Computed values

Crystal; Space group; Functional; Result
cubic YScAgGa intermetallic; F-43m; r²SCAN; unit cell volume (16 atoms) 343.2 Å³
hexagonal BaZnPb intermetallic; P63/mmc; r²SCAN; unit cell volume (6 atoms) 198.2 Å³
tetragonal ZrTi2Ag intermetallic; P4/mmm; EAM (force field); unit cell volume (4 atoms) 76.72 Å³
monoclinic SnWMoSeS5; Cm; rev-vdW-DF2; "unit cell volume 365.1 Å³; number of formula units Z 2; volume per atom 20.28 Å³"